DFT results

r2SCAN and r2SCAN+rVV10 run on In₂TeS₅ [No. 1] (remark: signs depend on the cell's orientation) finished: electrooptic constant r13 = 5.90 pm/V, electrooptic constant r31 = 5.40 pm/V, electrooptic constant r53 = 5.34 pm/V, electrooptic constant r33 = -3.02 pm/V, electrooptic constant r11 = 2.36 pm/V, electrooptic constant r23 = 2.28 pm/V
r²SCAN run on La2Zr2O7 [Cmc21] (remark: signs depend on the cell's orientation) finished: electrooptic constant r13 = 4.24 pm/V, electrooptic constant r23 = 3.58 pm/V, electrooptic constant r51 = 0.52 pm/V, electrooptic constant r33 = 0.21 pm/V, electrooptic constant r42 = 0.07 pm/V